Simulation summary

With MACE-MPA-0 (machine-learned potential), we obtain for MoN2Ta [P-6m2, hexagonal] a volume of the unit cell of 42.05 Å³ and a number of atoms in the cell of 4. With PBEsol, we obtain for Ru3Si2W [P4/mmm, tetragonal] a unit cell volume of 77.94 Å³ and a number of formula units Z of 1. With r2SCAN, we obtain for HoO4Pa [I4_1/amd, tetragonal] a volume of the unit cell (24 atoms) of 305.3 Å³. With r2SCAN, we obtain for ordered Ga0.5Al0.5P [P-4m2, tetragonal] a unit cell volume (4 atoms) of 82.32 Å³. With r2SCAN+rVV10, we obtain for SiC2 (silicon dicarbide) [Pbam, orthorhombic] a unit-cell volume of 232.3 Å³ and a number of formula units Z of 8. Calculations on Br6IrLiRb2 [P-3m1, trigonal] with rev-vdW-DF2 yield a volume of the unit cell of 297.4 Å³ and a number of formula units Z of 1. With revTPSS, we obtain for Co2Al5 [P63/mmc] a unit-cell volume of 376.3 Å³ and a number of atoms in the cell of 28. With PET-OMAD-S+D3(BJ) (machine-learned potential), we obtain for Cd3Zn5Te8 [R3m] a conventional cell volume (hexagonal axes) of 1399 Å³ and a number of formula units Z of 3. Calculations on CuGeTe2 [P4/mmm, tetragonal] with PET-OMat-S (machine-learned potential) yield a unit cell volume of 94.73 Å³ and a number of atoms in the cell of 4. Calculations on NTi2Zn [P6_3/mmc, hexagonal] with LDA yield a cell volume V (8 atoms) of 99.64 Å³. With MACE-MPA-0 (machine-learned potential), we obtain for ordered GaP0.8Sb0.1As0.1 [Pm, monoclinic] a volume of the conventional unit cell (20 atoms) of 438.5 Å³. With PBEsol, we obtain for FeNiPd2 [P4/mmm, tetragonal] a unit cell volume of 51.75 Å³ and a number of atoms in the cell of 4. Calculations on α-anhydrous beryllium sulfate with MS2 yield a unit-cell volume of 140.7 Å³, a number of formula units Z of 2 and a volume per atom of 11.73 Å³. Calculations on MgO2Sn [I4mm, tetragonal] with r2SCAN+D3(BJ) yield a unit cell volume (8 atoms) of 133.7 Å³ and a volume per atom of 16.71 Å³. With LDA, we obtain for wurtzite BP [P63mc] a unit cell volume of 45.36 Å³, a number of formula units Z of 2 and a volume per atom of 11.34 Å³. Calculations on InAl7As7P [Cm] with r2SCAN yield a unit cell volume of 741.4 Å³ and a number of formula units Z of 2.